DFT results

r2SCAN+rVV10 run on Cs3NaU3Se8 [R-3m] finished: uranium site moment = 2.02 μB
r²SCAN run on AgAuP3 [C2/m, #12] finished: rigidity modulus = 25.5 GPa, elastic modulus = 69.3 GPa, ν = 0.36, ρ = 6.76 g/cm3, bulk modulus B = 74.6 GPa, universal anisotropy = 5.1
r2SCAN+rVV10 run on Ag4Te3 [Fd-3m] finished: ΔEf = 0.06 eV atom⁻¹
r2SCAN+U run on FeU3(PO4)6 [R3, #146] finished: zz component of the Fe electric-field-gradient tensor in its principal axis system = 0.101 ×10²¹ V/m², ηQ(Fe) = 0.00
r2SCAN+U run on Sr2NiNbO6 [I4/m, #87] finished: N_4d(EF) of Sr in states/(eV·Sr atom) = 0.001, N_3d(EF) of Ni in states/(eV·Ni atom) = 0.22, N_4d(EF) of Nb in states/(eV·Nb atom) = 0.021, N_2p(EF) of O in states/(eV·O atom) = 0.11
r2SCAN+rVV10 with HSE06 band edges run on F-43m SiC(110) on P-421m BaTe3(100) finished: valence band discontinuity ΔEv (positive if higher in the film) = -1.02 eV, conduction band discontinuity ΔEc (positive if higher in the film) = -0.18 eV
HSE06 run on Rb2CrF6 [Fm-3m, #225] finished: maximum absolute site-projected moment within Cr spheres = 1.63 μB
HSE06 run on CdTe0.743Se0.257 [F-43m], random alloy finished: calculated energy gap including spin-orbit interaction = 1.23 eV, calculated Eg bowing factor = 0.50 eV
SevenNet-l3i5 (machine-learned potential) run on Pt2CoNi [C2/m, #12] finished: lowest q = 0 optical phonon frequency ν_opt (minus sign if imaginary) = 91.28 1/cm
r²SCAN run on LaIrIn [Pnma, #62] finished: unscreened free-carrier plasma energy ħω_p = 3.47 eV, minimum unscreened ħω_p over polarizations = 2.21 eV, first (lowest) plasmon energy = 12.96 eV, αs (opaque sample) = 44 %, fraction of daylight transmitted by a 10-nm-thick film = 23 %, width of the hyperbolic region = 0.00 eV
r2SCAN with spin–orbit coupling run on DyP [Fm-3m], electrons (remark: The undoped crystal's own electrons and holes change the coefficient by 10 μV/K or more up to 10²⁰ per cm³ at 300 K, up to 10²⁰ at 600 K and up to 10²¹ at 900 K, and the second set's often at heavier doping and lower temperature too. Those values hang on the overlap, and on giving electrons and holes the same relaxation time. r2SCAN can close a real gap. In the DFT code and without spin-orbit coupling, HSE06 gives these bands no gap) finished: maximum S²σ/τ at room temperature = 2.1 ×10¹⁰ W/(m K² s), maximum S²σ/τ at 600 K = 8.1 ×10¹⁰ W/(m K² s), maximum S²σ/τ at 900 K = 17 ×10¹⁰ W/(m K² s)
r2SCAN+rVV10 run on C18H42N4O4 [P-1, #2] finished: mean Bader effective charge QB of C = 0.30 e, mean Bader effective charge QB of H = 0.12 e, mean Bader effective charge QB of O = -1.24 e, mean Bader effective charge QB of N = -1.34 e
r²SCAN run on FrBrF2 [R-3m, #166] finished: first-neighbor distance r(Br–F) = 1.97 angstrom, first-neighbor distance r(Fr–F) = 3.09 angstrom
r²SCAN run on Sc3Ir2Ag [P4/mmm, #123] finished: unscreened free-carrier plasma energy ħω_p = 4.00 eV, minimum unscreened ħω_p over polarizations = 3.67 eV, first (lowest) plasmon energy = 11.62 eV, plasmonic quality factor −ε1/ε2 at 633 nm = 0.49, αs (opaque sample) = 42 %, fraction of daylight transmitted by a 10-nm-thick film = 41 %
r2SCAN+rVV10 run on CdZnTeSe [I2_12_12_1, #24], at a temperature of 300 K finished: lattice thermal conductivity κL in the a direction = 4.5 W m-1 K-1, κL,b = 4.4 W m-1 K-1, phonon thermal conductivity parallel to c = 3.7 W m-1 K-1
r²SCAN run on ZrFeCoSi2 [I-4m2, #119] finished: elastic constant C11 = 341 GPa, elastic constant C12 = 133 GPa, elastic constant C13 = 125 GPa, elastic constant C33 = 337 GPa, elastic constant C44 = 122 GPa, elastic constant C66 = 141 GPa
r2SCAN+rVV10 run on MnAs2S4 [C2/m] finished: bulk/shear modulus ratio = 2.28, longitudinal sound velocity = 3.52 km/s, transverse speed of sound = 1.85 km/s, average sound velocity = 2.07 km/s, ΘD = 222 K, amorphous limit of the lattice thermal conductivity = 0.52 W m-1 K-1
r2SCAN+rVV10 run on amorphous In2Ga2ZnO7 (remark: a learned potential made the glass; this method failed its lab check; its conductivities tend to be low) finished: κAF(600 K) = 0.888 W m-1 K-1
r2SCAN+rVV10 with HSE06 band edges run on CuAlSnSe4 [I-4, #82], copper-site vacancy, at the allowed chemical potentials that minimize its formation energy finished: formation energy in the 0 charge state with the Fermi level at the valence band maximum = 0.97 eV, formation energy in the -1 charge state with the Fermi level at the valence band maximum = 1.04 eV
r²SCAN run on Sc4AgGaAl2 [R-3m, #166] finished: σ_abs/V for a small spherical nanoparticle in water at λ = 400–700 nm = 16 μm²/μm³, σ_abs/V for a small spherical nanoparticle in water at λ = 700–1350 nm = 4.5 μm²/μm³
HSE06 run on Cu2ZnSnSe3S [P1, #1], hydrogen interstitial defect finished: (0/1+) thermodynamic transition level above the valence band edge = 0.91 eV, (0/1+) thermodynamic transition level below the conduction band edge = 0.00 eV
r²SCAN run on Zr4Ni2Ga5 [P2/m, #10] finished: occupation n_4p per Ga atom = 2.2, occupied Ga 4p band center relative to the Fermi level = -2.92 eV
r2SCAN+rVV10 run on Ca7SeBr12 [R-3, #148] finished: ab-plane hole mass = 3.0 m0, effective mass of holes in the c direction = 4.0 m0
r2SCAN+rVV10 run on Na4AgCl5 [Immm, #71] finished: net magnetic moment μ = 0.00 Bohr magnetons per atom
AFQMC run on K2PbBr4 [C2/m, #12] finished: energy of cohesion = 3.107 eV atom⁻¹
r²SCAN run on BaTi6O13 [P-1, #2], at a temperature of 300 K finished: grain-interior phonon thermal conductivity parallel to a at 100 nm grain size = 2.0 W m-1 K-1, single-grain lattice thermal conductivity κl (b axis, 100 nm grain) = 2.0 W m-1 K-1, κL along c in a single 100 nm grain = 1.8 W m-1 K-1
r²SCAN run on Fe2CoIr5 [I4/mmm, #139] finished: zz component of the Fe electric-field-gradient tensor in its principal axis system = 1.40 ×10²¹ V/m², zz component of the Co electric-field-gradient tensor in its principal axis system = -2.47 ×10²¹ V/m², ηQ(Co) = 0.00, magnitude of CQ(Co) = 25.1 MHz, highest NQR transition frequency for Co = 5.39 MHz
HSEsol run on Au2Ag3 [I4/mmm, #139], at 3 GPa finished: density of states within about 0.2 eV of the Fermi energy = 0.222 states/eV per atom
HSE06 run on Pd5AuIn6 [P2/m], (001) surface, 7.0 Å film finished: E_vac − EF = 4.47 eV
r²SCAN run on La3AuAl3 [C2/m, #12] finished: imaginary part of the interband dielectric function at 3 eV = 8.1, imaginary part of the interband dielectric function at 5 eV = 7.6
r²SCAN run on NaPt3Ga2 [P6/mmm, #191] finished: net magnetic moment μ = 0.00 Bohr magnetons per atom
r2SCAN+rVV10 run on single-layer InSe supported on TiS2 finished: ideal work of separation (unrelaxed) = 0.235 J m-2, interface distance d = 3.35 angstrom, work function Φ of the contact = 5.99 eV, vacuum level change (sheet-covered minus bare surface) = -0.208 eV